First-principles data

* wurtzite-kesterite Cu2ZnSiS4: r2SCAN principal component of the electric field gradient at the zinc site -1.15 ×10²¹ V/m², η of the EFG at Zn 0.93, absolute value of the nuclear quadrupole coupling constant of zinc 3.38 MHz, position of the highest-frequency peak in the zinc NQR spectrum 0.905 MHz, principal component of the electric field gradient at the silicon site -0.178 ×10²¹ V/m², η of the EFG at Si 0.98